Simulation summary

Cd1 Cu2 S2 Si1 Te2 (Fmm2, No. 42)
functional: r2SCAN+rVV10
conventional cell volume (Z = 4): 734.7 Å³

C7 Hf1 Ti6 (R$\bar{3}$m, No. 166)
functional: MACE-MPA-0 (machine-learned potential)
conventional cell volume (hexagonal axes): 442.5 Å³
number of formula units Z: 3

LiScSi$_{2}$O$_{6}$ clinopyroxene (C2/c, No. 15)
functional: HSE06
conventional cell volume (Z = 4): 443.4 Å³
volume per atom: 11.08 Å³

Ge3 Si4 Sn1 (Pm, No. 6)
functional: PET-OMAD-S (machine-learned potential)
conventional cell volume: 180.1 Å³
number of atoms in the cell: 8

H5 K2 Pd1 (I4/mmm, No. 139)
functional: r2SCAN
conventional cell volume: 515.5 Å³
number of formula units Z: 4

Gd1 Na1 O4 Ti1 (Pbcm, No. 57)
functional: r2SCAN+U
conventional cell volume (Z = 4): 354.8 Å³

Al6 Ni6 Zr1 (Immm, No. 71)
functional: r2SCAN
conventional cell volume (Z = 2): 337.0 Å³

Bi2 Cu2 Hf1 O4 Se2 (I4/mmm, No. 139)
functional: r2SCAN
conventional cell volume (Z = 2): 337.0 Å³

Fe5Co6Si (Immm)
functional: PBEsol
conventional cell volume (Z = 2): 260.5 Å³

S4 Sn1 Ta1 (P$\bar{6}$m2, No. 187)
functional: rev-vdW-DF2
conventional cell volume (6 atoms): 126.0 Å³
volume per atom: 21.00 Å³

Ba1 Cu1 F1 Te1 (P4/nmm, No. 129)
functional: HSEsol
conventional cell volume (8 atoms): 178.3 Å³

Mg2 Se1 Te1 (R3m, No. 160)
functional: LDA
conventional cell volume (hexagonal axes): 352.1 Å³
number of formula units Z: 3
volume per atom: 29.34 Å³

γ-glycine (C$_{2}$H$_{5}$O$_{2}$N)
functional: r2SCAN+rVV10
conventional cell volume (30 atoms): 224.4 Å³

Si3 Sn1 (P3m1, No. 156)
functional: PET-OMat-S (machine-learned potential)
conventional cell volume: 95.73 Å³
number of formula units Z: 1

Al1 Co3 S4 (I$\bar{4}$2m, No. 121)
functional: PBEsol
conventional cell volume: 251.9 Å³
number of formula units Z: 2

Nb1 O8 W2 (Cmmm, No. 65)
functional: CHGNet 0.3.0 (machine-learned potential)
conventional cell volume (Z = 2): 269.2 Å³

N4 O2 Ti3 Zr1 (Cm, No. 8)
functional: MACE-MPA-0 (machine-learned potential)
conventional cell volume: 238.3 Å³
number of atoms in the cell: 20
volume per atom: 11.92 Å³

Nb3 Sb4 Te3 (Im$\bar{3}$m, No. 229)
functional: r2SCAN
conventional cell volume (Z = 4): 969.2 Å³

Ge1 Hf3 O8 (Cmcm, No. 63)
functional: PBE
conventional cell volume: 574.3 Å³
number of formula units Z: 4

MgCu4Sn-type MgYNi$_{4}$
functional: r2SCAN
conventional cell volume (24 atoms): 334.7 Å³

Ge1 Hf2 Ni1 Te5 (P$\bar{3}$m1, No. 164)
functional: r2SCAN+rVV10
conventional cell volume: 496.1 Å³
number of atoms in the cell: 18

B2AsP (P-4m2)
functional: PBEsol
conventional cell volume (4 atoms): 50.21 Å³

Zr2Ti2C3 (C2/m)
functional: r2SCAN+rVV10
conventional cell volume: 186.4 Å³
number of formula units Z: 2

Ca3 Pb1 Se4 (P4/mmm, No. 123)
functional: vdW-DF-cx
conventional cell volume: 214.6 Å³
number of atoms in the cell: 8

Pt3 S4 Se6 Sn2 (P3m1, No. 156)
functional: rev-vdW-DF2
conventional cell volume: 325.4 Å³
number of atoms in the cell: 15
volume per atom: 21.70 Å³

Li1 Na1 Se1 (P4/nmm, No. 129)
functional: LDA
conventional cell volume: 112.6 Å³
number of formula units Z: 2

Cu1 Nb1 Ni6 (Cmmm, No. 65)
functional: MS0
conventional cell volume (16 atoms): 179.6 Å³
volume per atom: 11.23 Å³

C$_{24}$H$_{18}$N$_{6}$ (P$\bar{1}$, No. 2)
functional: HSE06+D3
conventional cell volume: 478.9 Å³
number of formula units Z: 1

In2 Mo1 Ti5 (I4/mmm, No. 139)
functional: r2SCAN
conventional cell volume: 284.3 Å³
number of atoms in the cell: 16

Cd1 S2 Se3 Zn4 (R3m, No. 160)
functional: PBEsol
conventional cell volume (hexagonal axes): 664.4 Å³
number of atoms in the cell: 30

W2RuPt (Pmmm)
functional: r2SCAN+rVV10
conventional cell volume: 59.40 Å³
number of atoms in the cell: 4

Gd2 Ge2 Mg1 (P4/mbm, No. 127)
functional: MACE-MPA-0 (machine-learned potential)
conventional cell volume (Z = 2): 232.4 Å³